| Compound | Space group | Method | Result |
|---|---|---|---|
| CdCoSe2 | Cm | MACE-MPA-0 (machine-learned potential) | volume of the conventional unit cell (Z = 2) 195.0 Å³; volume per atom 24.37 Å³ |
| AlGaP2 | Cm | PET-MAD-S 1.6 (machine-learned potential) | volume of the conventional unit cell 327.1 Å³; number of formula units Z 4; volume per atom 20.44 Å³ |
| Ba2CdH6 | Fm-3m | PBEsol | volume of the conventional unit cell 516.4 Å³; number of formula units Z 4 |
| marcasite ruthenium diphosphide | - | r2SCAN+rVV10 | volume of the conventional unit cell (Z = 2) 86.94 Å³ |
| Al2GaN2Sb | P2_1 | PET-OMat-S (machine-learned potential) | volume of the conventional unit cell 183.5 Å³; number of atoms in the cell 12 |
| C35H38O5 | P1 | r2SCAN+rVV10 | volume of the conventional unit cell 658.3 Å³; number of atoms in the cell 78 |
| AlAs4Ga3 | Pmm2 | BEEF-vdW | volume of the conventional unit cell 191.9 Å³; number of atoms in the cell 8 |
| As2GaSb | R3m | PBEsol | volume of the conventional unit cell (hexagonal axes, Z = 3) 344.3 Å³ |
| silver hexafluorosilicate | Fm-3m | MS2 | volume of the conventional unit cell 454.9 Å³; number of formula units Z 4 |
| RuPd2Pt3Si3 | Amm2 | PBEsol | volume of the conventional unit cell 255.8 Å³; number of atoms in the cell 18; volume per atom 14.21 Å³ |
| CdHg2S3 | Cc | PET-OMat-S (machine-learned potential) | volume of the conventional unit cell 640.6 Å³; number of atoms in the cell 24 |
| CsCl-type rubidium bromide | Pm-3m | LDA | volume of the conventional unit cell 62.58 Å³; number of atoms in the cell 2 |
| N3Sn | R-3m | r2SCAN | volume of the conventional unit cell (hexagonal axes) 261.7 Å³; number of formula units Z 6; volume per atom 10.90 Å³ |
| GaLi | Fd-3m | SevenNet-l3i5 (machine-learned potential) | volume of the conventional unit cell (Z = 8) 245.4 Å³ |
| IrS4Sn | P2/m | r2SCAN+D3(BJ)-ATM | volume of the conventional unit cell (6 atoms) 116.2 Å³ |
| BaPRu2Si | I4mm | OFR2 | volume of the conventional unit cell 196.5 Å³; number of formula units Z 2; volume per atom 19.65 Å³ |
| PtSSn | Pca2_1 | PBEsol | volume of the conventional unit cell (Z = 4) 228.3 Å³ |
| CdZnTe2 | Pmn21 | r2SCAN | volume of the conventional unit cell 253.8 Å³; number of atoms in the cell 8 |
| Pt3Ru3V2 | Pmmm | r2SCAN | volume of the conventional unit cell 111.4 Å³; number of formula units Z 1; volume per atom 13.92 Å³ |
| Mo10B4AsP | I422 | r2SCAN+D3(BJ) | volume of the conventional unit cell (32 atoms) 397.5 Å³ |
| CaH5LaPd | I4mm | r2SCAN | volume of the conventional unit cell 188.6 Å³; number of atoms in the cell 16; volume per atom 11.79 Å³ |
| Al4SSe3 | P3m1 | PBE+D3(BJ) | volume of the conventional unit cell 189.6 Å³; number of formula units Z 1; volume per atom 23.70 Å³ |
| Be2F8Li3Na | Pmma | r2SCAN | volume of the conventional unit cell 277.2 Å³; number of atoms in the cell 28 |
| CaCo2BP | I4mm | PBEsol | volume of the conventional unit cell (10 atoms) 129.7 Å³ |